Compound & Method & Remark & Result \\
\hline
P-4m2 AlGaAs2(112) [zincblende (110)] on Fm-3m ScN(100) & r2SCAN+rVV10 with HSE06 band edges & - & VBM of the film relative to the substrate 0.53 eV; CBM of the film relative to the substrate 1.36 eV \\
P-3m1 AgScSe2(10-10) on Pm-3m PbTiO3(100) & r2SCAN+rVV10 with HSE06 band edges & - & VBM of the film relative to the substrate 2.26 eV; CBM of the film relative to the substrate 0.90 eV \\
trigonal Ge$_2$Sb$_2$Te$_5$ (0001) on hexagonal MoSe$_2$ (0001) & r2SCAN+rVV10 with HSE06 band edges & - & VBM of the film relative to the substrate 0.538 eV; CBM of the film relative to the substrate -0.531 eV \\
rhombohedral AlF$_3$ (10$\bar{1}$4) on cubic ZnSe (110) & r2SCAN+rVV10 with HSE06 band edges & - & VBM of the film relative to the substrate -6.24 eV; CBM of the film relative to the substrate 2.17 eV \\
cubic MgAl$_2$O$_4$ (111) on rhombohedral MgB$_9$N (0001) & r2SCAN+rVV10 with HSE06 band edges & - & VBM of the film relative to the substrate -3.38 eV; CBM of the film relative to the substrate 1.53 eV \\
orthorhombic YCuS$_2$ (100) on tetragonal InGaSb$_2$ (001) [zincblende (100)] & r2SCAN+rVV10 with HSE06 band edges & - & VBM of the film relative to the substrate -1.87 eV; CBM of the film relative to the substrate 0.67 eV \\
rhombohedral RbLaO$_2$ (10$\bar{1}$4) on cubic LiCl (100) & r2SCAN+rVV10 with HSE06 band edges & - & VBM of the film relative to the substrate 2.31 eV; CBM of the film relative to the substrate -0.837 eV \\
hexagonal WS$_2$ (0001) on rhombohedral GeSb$_2$Te$_4$ (0001) & r2SCAN+rVV10 with HSE06 band edges & - & VBM of the film relative to the substrate -0.837 eV \\
zinc-blende ZnTe (110) on chalcopyrite CuAlTe$_2$ (110), fit 2 & HSE06 & this method missed its lab check & VBM of the film relative to the substrate -0.20 eV; CBM of the film relative to the substrate -0.27 eV \\
I-42d ZnGeAs2(110) on F-43m BeTe(110) & r2SCAN+rVV10 with dielectric-dependent hybrid r2SCAN band edges & not checked against measurements & VBM of the film relative to the substrate 0.52 eV; CBM of the film relative to the substrate -1.23 eV \\
chalcopyrite AgGaTe$_2$ (110) on cubic InAs (110) & r2SCAN+rVV10 with HSE06 band edges & not checked against measurements & VBM of the film relative to the substrate 0.05 eV; CBM of the film relative to the substrate 0.82 eV \\
tetragonal Ba$_2$ZrO$_4$ (110) on orthorhombic SrZnO$_2$ (001) & r2SCAN+rVV10 with HSE06 band edges & - & VBM of the film relative to the substrate -0.45 eV; CBM of the film relative to the substrate 0.31 eV \\
cubic NaCl (100) on cubic PtP$_2$ (110), fit 4 & r2SCAN+rVV10 with HSE06 band edges & - & VBM of the film relative to the substrate -2.98 eV; CBM of the film relative to the substrate 1.95 eV \\
Pnma NaMgF3(101) on R-3m KLaO2(10-14) & r2SCAN+rVV10 with HSE06 band edges & - & VBM of the film relative to the substrate -3.36 eV; CBM of the film relative to the substrate 1.12 eV \\
trigonal Ge$_2$Sb$_2$Te$_5$ (0001) on tetragonal NaMgAs (001) & r2SCAN+rVV10 with HSE06 band edges & - & VBM of the film relative to the substrate -0.317 eV; CBM of the film relative to the substrate -1.74 eV \\
cubic Ge (100) on hexagonal WSe$_2$ (0001) & r2SCAN+rVV10 with HSE06 band edges & - & VBM of the film relative to the substrate 0.82 eV; CBM of the film relative to the substrate 0.08 eV \\